Calculated properties

Calculations on GaInZn$_{3}$O$_{6}$ (No. 160) with LDA yield a unit-cell volume (hexagonal axes, 33 atoms) of 378.3 Å³.
With GGA-PBEsol, we obtain for Sc$_{2}$O$_{2}$S (scandium oxysulfide) (No. 164) a unit-cell volume of 65.97 Å³ and a number of formula units Z of 1.
Calculations on MoF$_{5}$ (molybdenum pentafluoride) (No. 12) with rVV10 yield a unit-cell volume of 674.4 Å³ and a number of formula units Z of 8.
With r2SCAN+rVV10, we obtain for Sn$_{5}$In$_{6}$Ni$_{6}$Co$_{3}$Rb$_{2}$ (No. 166) a unit-cell volume (hexagonal axes) of 1344 Å³ and a number of formula units Z of 3.
With vdW-DF3-opt2, we obtain for NiCoZr$_{2}$Sb$_{2}$ (No. 115) a unit-cell volume of 112.3 Å³ and a number of formula units Z of 1.
With r2SCAN+D3(BJ)-ATM, we obtain for Al$_{4}$CO$_{4}$ (aluminum tetraoxycarbide) (No. 36) a unit-cell volume of 442.5 Å³ and a number of formula units Z of 4.
With r²SCAN, we obtain for Li$_{2}$SrSiO$_{4}$ (lithium strontium orthosilicate) (No. 121) a unit-cell volume (Z = 2) of 178.3 Å³.
Calculations on LuCuCd (P63/mmc) with HSE06 yield a unit-cell volume (Z = 2) of 123.3 Å³.
Calculations on ordered InSb$_{0.75}$P$_{0.25}$ (No. 215) with PET-MAD-S 1.6 (machine-learned potential) yield a unit-cell volume of 259.6 Å³ and a number of atoms in the cell of 8.
With r2SCAN+rVV10, we obtain for orthorhombic antiperovskite Sr$_{3}$SiO a unit-cell volume (20 atoms) of 506.4 Å³.
Calculations on cubic perovskite PbSnO3 (Pm-3m) with MS2 yield a unit-cell volume (Z = 1) of 67.00 Å³ and a volume per atom of 13.40 Å³.
Calculations on InHgKF$_{6}$ (No. 163) with r²SCAN yield a unit-cell volume (18 atoms) of 324.9 Å³.